Computed values

Cu6S8Se4Sn3Zn3 (space group Cm) / r2SCAN meta-GGA / elastic constant (C46): 0.0 GPa
La2O4SeSi (space group Pbcm), F incorporated on the O sublattice (F_O), site 8e at 0.23 0.58 0.03, in the growth that favours it most / r2SCAN with HSE06 band edges / formation energy with Fermi level at valence band top (charge +1): -0.28 eV / formation energy with Fermi level at valence band top (charge -1): 4.67 eV